At the a thermal average over PBEsol's bands (fitted to HSE06's, with spin-orbit coupling) level, orthorhombic MgCd$_2$S$_3$ [#36] shows a hole transport effective mass m*$_σ$ from HSE06 bands of 1.599 m₀.